| crystal | space group | functional | result |
|---|---|---|---|
| V5Ge3 | I4/mcm | MS2 | cell volume 433.9 Å³; number of atoms in the cell 32 |
| RaSr3Zr4O12 | Amm2 | r²SCAN | unit cell volume 571.6 Å³; number of formula units Z 2 |
| HfV6Mn2 | C2/m | PBEsol | volume of the unit cell (Z = 2) 235.7 Å³; volume per atom 13.09 Å³ |
| BiSiS₃ | #148 | r2SCAN+rVV10 | unit cell volume (hexagonal axes, Z = 6) 729.3 Å³ |
| Cd₂HgSeTe₂ | #119 | Stillinger-Weber (force field) | cell volume V 380.4 Å³; number of atoms in the cell 12; volume per atom 31.70 Å³ |
| Fe₅Co₃Mn₂ | #123 | PET-OMat-S (machine-learned potential) | cell volume 113.5 Å³; number of atoms in the cell 10; volume per atom 11.35 Å³ |
| Ga₂AlPSb₂ | #156 | MS-PBEl | unit cell volume 159.8 Å³; number of atoms in the cell 6; volume per atom 26.64 Å³ |
| MnZnAl2 | P4/mmm | r²SCAN | volume of the conventional unit cell 57.88 Å³; number of formula units Z 1; volume per atom 14.47 Å³ |
| GeSi₃ | #164 | PBE | unit cell volume 169.6 Å³; number of formula units Z 2 |
| Nb₆Ru₇ | #166 | SevenNet-l3i5 (machine-learned potential) | cell volume (hexagonal axes) 623.2 Å³; number of formula units Z 3 |
| CrGe₂Br₆ | #12 | r2SCAN+U+rVV10 | volume of the conventional unit cell (18 atoms) 510.5 Å³; volume per atom 28.36 Å³ |
| Sc₆AgGaC₂ | #225 | PBEsol | unit cell volume (Z = 4) 708.0 Å³ |
| Ti6AgTe2 | P-62m | PET-OMAD-S (machine-learned potential) | unit cell volume (9 atoms) 160.7 Å³; volume per atom 17.85 Å³ |
| ScInS₂ | #194 | PBEsol | volume of the unit cell 171.3 Å³; number of atoms in the cell 8 |
| Tm2AlSi2 | Immm | r²SCAN | volume of the conventional unit cell (10 atoms) 194.0 Å³ |
| Y2Mg3Au9 | C222 | r²SCAN | conventional cell volume 535.6 Å³; number of atoms in the cell 28 |